Simulation summary

According to DFT (PBEsol), Br3HK4 (No. 221) has a calculated energy gap of 3.27 eV.
At the r2SCAN+rVV10 level, Ba(AsF6)2 (P-4m2) shows a total magnetic moment per atom of 0.00 μ_B/atom.
At the GW (G0W0@r2SCAN) level, KBaMgF5 (potassium barium magnesium fluoride) (No. 129) (start: r²SCAN) shows a calculated energy gap of 10.11 eV.
At the r2SCAN meta-GGA level, Na(BF4)Ne (Pc) shows a calculated density of 2.09 g/cm3 and a cohesive energy per atom of 4.22 eV/atom.
At the HSE06 hybrid DFT level, CsCu3Te2 (C2/m) shows a calculated energy gap of 1.06 eV.
According to r2SCAN+U, KSrCrF6 (potassium strontium chromium fluoride) (No. 173) has an E_f of -3.46 eV/atom.
At the HSE06 hybrid DFT level, BiInTe3 (bismuth indium telluride) (No. 160) shows a calculated energy gap of 0.52 eV.
According to r2SCAN meta-GGA, U4ZrN5 (uranium zirconium nitride) (No. 87) has an E_f of -1.59 eV/atom.
At the DFT (PBEsol) level, C2N3Ti4Zr (No. 166) shows a calculated density of 5.76 g/cm3 and an electronic density of states at the Fermi level N(EF) of 0.33 per eV per atom.
At the DFT (PBEsol) level, VSbO4 (Pmn21) shows an E_f of -1.94 eV/atom.
According to the Bethe-Salpeter equation (on r2SCAN's bands, from G0W0's gap), vacancy-ordered double perovskite Br6Rb2Sn (No. 225) (gap: G0W0) has a calculated E_opt (lowest bright exciton, QP gap from G0W0) of 3.42 eV.
According to r2SCAN meta-GGA, Cs2AgAs2O7 (Cm) has a calculated density of 4.45 g/cm3, a formation energy with respect to competing phases of 47 meV atom⁻¹ and a cohesive energy per atom of 3.87 eV/atom.
At the HSE06 hybrid DFT level, GaSn2Br5 (P21/c) shows a calculated energy gap of 3.05 eV.
At the r2SCAN meta-GGA level, Rb3KTe4 (P-6m2) shows a calculated density of 3.55 g/cm3, a formation energy with respect to competing phases of 6 meV atom⁻¹ and a cohesive energy per atom of 2.54 eV/atom.
At the B3LYP level, cubic SZn (3 GPa) shows a calculated energy gap of 3.80 eV. Measurements on SZn (β, zincblende, F-43m) at ambient pressure find a band gap of 3.84 eV.
At the r2SCAN meta-GGA level, CaAu2Si2 (calcium gold silicide) (No. 139) shows an electrical resistivity at 300 K of 13.4 μΩ cm.